r2SCAN+rVV10 with HSE06 band edges run on rhombohedral LiRhO2(10-14) on top of cubic GeTe(100) finished: valence band offset of LiRhO2 with respect to GeTe = -1.42 eV, conduction band offset of LiRhO2 with respect to GeTe = 1.68 eV
r2SCAN+rVV10 with HSE06 band edges run on cubic MgSe2(110) on top of pyrochlore-type La2Zr2O7(110) finished: valence band offset of MgSe2 with respect to La2Zr2O7 = 1.72 eV, conduction band offset of MgSe2 with respect to La2Zr2O7 = -1.16 eV
r2SCAN+rVV10 with HSE06 band edges run on R-3m BaNiF6(10-10) on P41212 SiO2(001) finished: valence band offset of BaNiF6 with respect to SiO2 = -1.45 eV, conduction band offset of BaNiF6 with respect to SiO2 = -5.02 eV
r2SCAN+rVV10 with HSE06 band edges run on cubic SnTe(100) on top of tetragonal AlInAs2(100) [zincblende (110)] finished: valence band offset of SnTe with respect to AlInAs2 = 0.812 eV, conduction band offset of SnTe with respect to AlInAs2 = -0.331 eV
r2SCAN+rVV10 with HSE06 band edges run on orthorhombic CaZrO3(001) on top of orthorhombic perovskite KNbO3(010), coincidence cell 2 finished: valence band offset of CaZrO3 with respect to KNbO3 = -0.0197 eV, conduction band offset of CaZrO3 with respect to KNbO3 = 2.32 eV
r2SCAN+rVV10 with HSE06 band edges run on cubic ThO2(110) on top of tetragonal Bi2O2Se(103) finished: valence band offset of ThO2 with respect to Bi2O2Se = -1.53 eV, conduction band offset of ThO2 with respect to Bi2O2Se = 3.56 eV
r2SCAN+rVV10 with HSE06 band edges run on cubic TiNiSn(100) on top of cubic NaBr(100) finished: valence band offset of TiNiSn with respect to NaBr = 4.19 eV, conduction band offset of TiNiSn with respect to NaBr = -0.557 eV
r2SCAN+rVV10 with HSE06 band edges run on hexagonal MoS2(0001) on top of cubic AlAs(111)A, coincidence cell 2 finished: valence band offset of MoS2 with respect to AlAs = -0.516 eV, conduction band offset of MoS2 with respect to AlAs = -1.05 eV
r2SCAN+rVV10 with HSE06 band edges run on I-4 ZnAl2Se4(100) on F-43m AlP(100) finished: valence band offset of ZnAl2Se4 with respect to AlP = -0.184 eV, conduction band offset of ZnAl2Se4 with respect to AlP = 0.779 eV
r2SCAN+rVV10 with HSE06 band edges run on tetragonal CsAgO(101) on top of monoclinic B4C(010) finished: valence band offset of CsAgO with respect to B4C = -0.47 eV, conduction band offset of CsAgO with respect to B4C = -1.52 eV
r2SCAN+rVV10 with HSE06 band edges run on cubic ZnTe(100) on top of orthorhombic La4O4Se3(100) finished: valence band offset of ZnTe with respect to La4O4Se3 = 1.17 eV, conduction band offset of ZnTe with respect to La4O4Se3 = 0.971 eV
r2SCAN+rVV10 with HSE06 band edges run on orthorhombic perovskite NaMgF3(001) on top of cubic BP(110) finished: valence band offset of NaMgF3 with respect to BP = -6.31 eV, conduction band offset of NaMgF3 with respect to BP = 1.35 eV
r2SCAN+rVV10 with HSE06 band edges run on I41/amd ThCl4(001) on P42/mbc PdSe(001) finished: valence band offset of ThCl4 with respect to PdSe = -2.29 eV, conduction band offset of ThCl4 with respect to PdSe = 1.88 eV
r2SCAN+rVV10 with HSE06 band edges run on orthorhombic Ba2ZnSb2(110) on top of cubic SrF2(111) finished: valence band offset of Ba2ZnSb2 with respect to SrF2 = 6.90 eV, conduction band offset of Ba2ZnSb2 with respect to SrF2 = -1.56 eV
r2SCAN+rVV10 with HSE06 band edges run on rhombohedral AlF3(10-14) on top of cubic SiGe(110) finished: valence band offset of AlF3 with respect to SiGe = -7.74 eV, conduction band offset of AlF3 with respect to SiGe = 2.00 eV
r2SCAN+rVV10 with HSE06 band edges run on tetragonal HgCdTe2(001) [zincblende (100)] on top of tetragonal TeO2(101) finished: valence band offset of HgCdTe2 with respect to TeO2 = 1.96 eV, conduction band offset of HgCdTe2 with respect to TeO2 = -1.73 eV
r2SCAN+rVV10 with dielectric-dependent hybrid r2SCAN band edges run on I-42d CuInS2(110) on I-42d ZnSiAs2(110) (remark: not checked against measurements) finished: valence band offset of CuInS2 with respect to ZnSiAs2 = -0.35 eV, conduction band offset of CuInS2 with respect to ZnSiAs2 = -0.97 eV
r2SCAN+rVV10 with HSE06 band edges run on cubic SrF2(110) on top of tetragonal CuGaSe2(101), coincidence cell 2 finished: valence band offset of SrF2 with respect to CuGaSe2 = -4.50 eV, conduction band offset of SrF2 with respect to CuGaSe2 = 3.20 eV
r2SCAN+rVV10 with HSE06 band edges run on trigonal BaMg2P2(0001) on top of orthorhombic SiSe2(100), coincidence cell 2 finished: valence band offset of BaMg2P2 with respect to SiSe2 = 2.07 eV, conduction band offset of BaMg2P2 with respect to SiSe2 = 1.17 eV
r2SCAN+rVV10 with HSE06 band edges run on trigonal GeO2(10-11) on top of tetragonal Ba4Sb2O(001) finished: valence band offset of GeO2 with respect to Ba4Sb2O = -4.04 eV, conduction band offset of GeO2 with respect to Ba4Sb2O = 0.440 eV
r2SCAN+rVV10 with HSE06 band edges run on Pnnm FeP2(010) on C2/m In2Si2O7(110) finished: valence band offset of FeP2 with respect to In2Si2O7 = 2.74 eV, conduction band offset of FeP2 with respect to In2Si2O7 = -0.427 eV
r2SCAN+rVV10 with HSE06 band edges run on orthorhombic SrSnO3(010) on top of cubic NaBr(100) finished: valence band offset of SrSnO3 with respect to NaBr = -0.771 eV, conduction band offset of SrSnO3 with respect to NaBr = -2.53 eV
r2SCAN+rVV10 with HSE06 band edges run on P-3m1 MgCl2(0001) on Fm-3m SrF2(111), fit 2 finished: valence band offset of MgCl2 with respect to SrF2 = 0.262 eV, conduction band offset of MgCl2 with respect to SrF2 = -1.81 eV
r2SCAN+rVV10 with HSE06 band edges run on Fm-3m BaSe(100) on Fm-3m PbSe(100) finished: valence band offset of BaSe with respect to PbSe = -1.18 eV